Compound & Symmetry & System & Method & Remark & Result \\
\hline
tetragonal InO & #139 & electron transport & r²SCAN+SOC & - & peak τ-scaled power factor σS²/τ at room temperature 1.9 ×10¹⁰ W/(m K² s); peak τ-scaled power factor σS²/τ at 600 K 5.2 ×10¹⁰ W/(m K² s); peak τ-scaled power factor σS²/τ at 900 K 9.3 ×10¹⁰ W/(m K² s) \\
monoclinic Ba2GeTe2Se2 & #11 & hole-type charge carriers & HSE06+SOC & - & peak τ-scaled power factor σS²/τ at room temperature 3.1 ×10¹⁰ W/(m K² s); peak τ-scaled power factor σS²/τ at 600 K 8.1 ×10¹⁰ W/(m K² s); peak τ-scaled power factor σS²/τ at 900 K 13 ×10¹⁰ W/(m K² s) \\
orthorhombic Ca2MgO3 & #71 & electron transport & r²SCAN+SOC & - & peak τ-scaled power factor σS²/τ at room temperature 9.4 ×10¹⁰ W/(m K² s); peak τ-scaled power factor σS²/τ at 600 K 32 ×10¹⁰ W/(m K² s); peak τ-scaled power factor σS²/τ at 900 K 60 ×10¹⁰ W/(m K² s) \\
monoclinic KVO2(SeO4)·3H2O & #4 & hole-type charge carriers & r²SCAN+SOC & The holes are so heavy that they may hop rather than move in bands, which the calculation assumes & peak τ-scaled power factor σS²/τ at room temperature 1.7 ×10¹⁰ W/(m K² s); peak τ-scaled power factor σS²/τ at 600 K 1.1 ×10¹⁰ W/(m K² s); peak τ-scaled power factor σS²/τ at 900 K 1.3 ×10¹⁰ W/(m K² s) \\
BiTeO4 & C2 & electrons & HSE06+SOC & - & peak τ-scaled power factor σS²/τ at room temperature 8.6 ×10¹⁰ W/(m K² s); peak τ-scaled power factor σS²/τ at 600 K 20 ×10¹⁰ W/(m K² s); peak τ-scaled power factor σS²/τ at 900 K 27 ×10¹⁰ W/(m K² s) \\
In2Sn2O7 & Fd-3m & holes & r²SCAN+SOC & The undoped crystal's own electrons and holes change the coefficient by 10 μV/K or more up to 10¹⁸ per cm³ at 900 K, and the second set's often at heavier doping and lower temperature too. Those values hang on the gap, and on giving electrons and holes the same relaxation time. r2SCAN usually makes a gap too narrow. HSE06 gives these bands a gap of 1.96 eV & peak τ-scaled power factor σS²/τ at room temperature 20 ×10¹⁰ W/(m K² s); peak τ-scaled power factor σS²/τ at 600 K 46 ×10¹⁰ W/(m K² s); peak τ-scaled power factor σS²/τ at 900 K 61 ×10¹⁰ W/(m K² s) \\
DyCuW2O8 & P-1 & holes & r²SCAN+SOC & The undoped crystal's own electrons and holes change the coefficient by 10 μV/K or more up to 10¹⁸ per cm³ at 900 K, and the second set's often at heavier doping and lower temperature too. Those values hang on the gap, and on giving electrons and holes the same relaxation time. r2SCAN usually makes a gap too narrow. In the DFT code and without spin-orbit coupling, HSE06 gives these bands a gap of 2.37 eV & peak τ-scaled power factor σS²/τ at room temperature 7.0 ×10¹⁰ W/(m K² s); peak τ-scaled power factor σS²/τ at 600 K 11 ×10¹⁰ W/(m K² s); peak τ-scaled power factor σS²/τ at 900 K 10 ×10¹⁰ W/(m K² s) \\
tetragonal ZnSnAs2 & #115 & hole-type charge carriers & HSE06+SOC & - & peak τ-scaled power factor σS²/τ at room temperature 6.9 ×10¹⁰ W/(m K² s); peak τ-scaled power factor σS²/τ at 600 K 25 ×10¹⁰ W/(m K² s); peak τ-scaled power factor σS²/τ at 900 K 52 ×10¹⁰ W/(m K² s) \\
cubic Bi4Si3O12 & #220 & hole-type charge carriers & HSE06+SOC & - & peak τ-scaled power factor σS²/τ at room temperature 8.6 ×10¹⁰ W/(m K² s); peak τ-scaled power factor σS²/τ at 600 K 16 ×10¹⁰ W/(m K² s); peak τ-scaled power factor σS²/τ at 900 K 18 ×10¹⁰ W/(m K² s) \\
tetragonal Ba2HfTe2S2 & #139 & electron transport & HSE06+SOC & - & peak τ-scaled power factor σS²/τ at room temperature 6.7 ×10¹⁰ W/(m K² s); peak τ-scaled power factor σS²/τ at 600 K 13 ×10¹⁰ W/(m K² s); peak τ-scaled power factor σS²/τ at 900 K 19 ×10¹⁰ W/(m K² s) \\
monoclinic ZnAu2F8 & #14 & electron transport & r²SCAN+SOC & - & peak τ-scaled power factor σS²/τ at room temperature 19 ×10¹⁰ W/(m K² s); peak τ-scaled power factor σS²/τ at 600 K 35 ×10¹⁰ W/(m K² s); peak τ-scaled power factor σS²/τ at 900 K 41 ×10¹⁰ W/(m K² s) \\
double perovskite Sr2CdTeO6 & - & electron transport & HSE06+SOC & - & peak τ-scaled power factor σS²/τ at room temperature 2.6 ×10¹⁰ W/(m K² s); peak τ-scaled power factor σS²/τ at 600 K 7.2 ×10¹⁰ W/(m K² s); peak τ-scaled power factor σS²/τ at 900 K 13 ×10¹⁰ W/(m K² s) \\
NH4VO2(SO4)·3H2O & P21 & electrons & r²SCAN+SOC & The electrons are so heavy that they may hop rather than move in bands, which the calculation assumes & peak τ-scaled power factor σS²/τ at room temperature 13 ×10¹⁰ W/(m K² s); peak τ-scaled power factor σS²/τ at 600 K 16 ×10¹⁰ W/(m K² s); peak τ-scaled power factor σS²/τ at 900 K 14 ×10¹⁰ W/(m K² s) \\
monoclinic InAl2As3 & #9 & electron transport & HSE06+SOC & - & peak relaxation-time-normalized power factor at room temperature with S at least 100 μV K⁻¹ in absolute value 9.8 ×10¹⁰ W/(m K² s); peak relaxation-time-normalized power factor at 600 K with S at least 100 μV K⁻¹ in absolute value 33 ×10¹⁰ W/(m K² s) \\
Ag2MgGeS4 & Pmn21 & electrons & HSE06+SOC & - & peak relaxation-time-normalized power factor at 900 K with S at least 100 μV K⁻¹ in absolute value 9.5 ×10¹⁰ W/(m K² s) \\
α-Zn3V2O8 & - & hole-type charge carriers & HSE06+SOC & - & peak relaxation-time-normalized power factor at room temperature with S at least 100 μV K⁻¹ in absolute value 8.1 ×10¹⁰ W/(m K² s) \\